Computed values

| crystal | symmetry | system | theory | result |
|---|---|---|---|---|
| FrY3F10 | Fm-3m | at 600 K | DFT (r2SCAN) | lattice thermal conductivity 1.7 W/(m K); isotopically pure lattice thermal conductivity 1.7 W/(m K); lattice thermal conductivity in 100 nm grains 1.5 W/(m K); lattice thermal diffusivity 0.61 mm²/s; isochoric heat capacity 2.78 MJ/(m³ K); heat capacity weighted anharmonic linewidth percent of frequency 5.4 |
| tetragonal Ta4Nb3Re | P4/mmm | - | DFT (r2SCAN) | field gradient Vzz (Re) -12.6 ×10²¹ V/m²; field gradient's asymmetry (Re) 0.00; quadrupole coupling size (Re) 590 MHz; highest NQR line (Re) 177 MHz |
| In2Se | P-3m1 | - | HSE03 | theoretical band gap 0.00 eV |
| orthorhombic Ta3GaSi | Pmc21 | spin-orbit: if heavy | the Boltzmann equation for a metal (on r2SCAN's electron-phonon coupling, with PBEsol's spin-orbit correction) | phonon-limited resistivity at 300 K in r2SCAN, with any correction for spin-orbit coupling 40.64 μΩ cm; phonon-limited resistivity at 300 K along the best direction 36.52 μΩ cm; ratio of the highest to the lowest resistivity by direction 1.22; mean free path of electrons at 300 K in r2SCAN, with any correction for spin-orbit coupling 9.6 nm; Drude lifetime of the electrons at 300 K in r2SCAN, with any correction for spin-orbit coupling 20.0 fs; resistivity at 300 K of a square wire 8 nm wide in r2SCAN, with any correction for spin-orbit coupling 73.2 μΩ cm |